DFT results

- Li2ZnSi (#194): DFT (r2SCAN) calculated energy band gap 0.00 eV
- Rb2ZrSeS2 (#63): r2SCAN+rVV10 minimum zirconium–selenium bond distance d_min 2.48 Å, minimum zirconium–sulfur bond distance d_min 2.53 Å, minimum rubidium–sulfur bond distance d_min 3.33 Å
- Ta6MoCr (#139): DFT (r2SCAN) 5d orbital population per Ta atom (occupied states) 4.0, occupied Ta 5d band center relative to the Fermi level -1.91 eV, 4d orbital population per Mo atom (occupied states) 5.4, occupied Mo 4d band center relative to the Fermi level -2.05 eV, 3d orbital population per Cr atom (occupied states) 5.1, occupied Cr 3d band center relative to the Fermi level -1.62 eV
- TlHoS2 (#166): r2SCAN+rVV10 avg. on-site spring constant k of Tl 27 N/m, avg. on-site spring constant k of Ho 137 N/m, avg. on-site spring constant k of S 95 N/m
- Hf3Si (#82): DFT (r2SCAN) DOS near E_F (about ±0.4 eV) 0.806 states/eV per atom
- Nb2PtAl3 (#166): DFT (PBEsol) E_f -0.66 eV/atom
- ScHf5 (P-62m): DFT (r2SCAN) E_f -0.01 eV/atom
- Rb3YbF6 (P21/c): DFT (r2SCAN) distance to the convex hull 0.0 meV/atom, atomization energy per atom 4.39 eV/atom, mass density 4.40 g/cm^3, ΔH_f (incl. SOC) -3.452 eV/atom
- SrCaSn (#62): r2SCAN+SOC (remark: The undoped crystal's own electrons and holes change the coefficient by 10 μV/K or more up to 10¹⁸ per cm³ at 600 K and up to 10¹⁹ at 900 K, and the second set's often at heavier doping and lower temperature too. Those values, of which some even have their sign reversed, hang on the gap, and on giving electrons and holes the same relaxation time. r2SCAN usually makes a gap too narrow. HSE06 gives these bands a gap of 0.64 eV) thermopower S (undoped, a direction, 300 K) 648 μV/K, thermopower S (undoped, a direction, 600 K) 279 μV/K, thermopower S (undoped, a direction, 900 K) 112 μV/K, thermopower S (undoped, b direction, 300 K) -932 μV/K, thermopower S (undoped, b direction, 600 K) -503 μV/K, thermopower S (undoped, b direction, 900 K) -355 μV/K
- Ca3RuBr3 (#11): r2SCAN+rVV10 E_f -1.44 eV/atom
- LiSrSb (#62): hybrid DFT (HSE06) calculated lowest direct bandgap 1.20 eV, calculated E_g (with SOC) 1.03 eV
- CrWO6 (C2/m): r2SCAN+rVV10 mass density 5.30 g/cm^3, formation energy with respect to competing phases 74 meV/atom, atomization energy per atom 5.60 eV/atom